First-principles data

With r2SCAN + SOC, we obtain for 1T-S2Ti (remark: The undoped crystal's own electrons and holes change the coefficient by 10 μV/K or more up to 10¹⁹ per cm³ at 300 K, up to 10²⁰ at 600 K and up to 10²⁰ at 900 K, and the second set's often at heavier doping and lower temperature too. Those values hang on the gap, and on giving electrons and holes the same relaxation time. r2SCAN usually makes a gap too narrow. HSE06 gives these bands a gap of 0.57 eV) a thermopower S (undoped, T = 300 K) of 89 μV K⁻¹, a thermopower S (undoped, T = 600 K) of 67 μV K⁻¹ and a thermopower S (undoped, T = 900 K) of 55 μV K⁻¹.
With HSE06 + SOC, we obtain for defect chalcopyrite In2Te4Zn an undoped thermopower at 900 K with ∇T along a of -386 μV K⁻¹ and a thermoelectric power of the undoped crystal parallel to the c axis at 900 K of -95 μV K⁻¹.
Calculations on PdAs2 (palladium arsenide) (space group Pa-3, #205) with HSE06 + SOC yield a thermopower S (undoped, T = 300 K) of 14 μV K⁻¹, a thermopower S (undoped, T = 600 K) of 25 μV K⁻¹ and a thermopower S (undoped, T = 900 K) of 30 μV K⁻¹.
With HSE06 + SOC, we obtain for GaGePSr2 (space group P21/m, #11) a Seebeck coeff. (intrinsic, 3rd most conductive direction, 900 K) of -25 μV K⁻¹.
With HSE06 + SOC, we obtain for YAg3Te3 (yttrium silver telluride) (space group R-3, #148) a thermopower S (undoped, T = 900 K) of 344 μV K⁻¹.
With HSE06 + SOC, we obtain for BaAl2Si2 (space group Pnma) a thermoelectric power of the undoped crystal parallel to the c axis at 300 K of 41 μV K⁻¹, a thermoelectric power of the undoped crystal parallel to the c axis at 600 K of 42 μV K⁻¹ and a thermoelectric power of the undoped crystal parallel to the c axis at 900 K of 46 μV K⁻¹.
Calculations on intermetallic Ta2NiRuSn2 (space group I-42d, #122) with HSE06 + SOC yield a thermopower S (undoped, T = 600 K) of -136 μV K⁻¹ and a thermopower S (undoped, T = 900 K) of -154 μV K⁻¹.
Calculations on Ca3In2As4 (calcium indium arsenide) (space group Pnnm, #58) with HSE06 + SOC yield a thermopower S (undoped, T = 600 K) of -303 μV K⁻¹ and a thermopower S (undoped, T = 900 K) of -204 μV K⁻¹.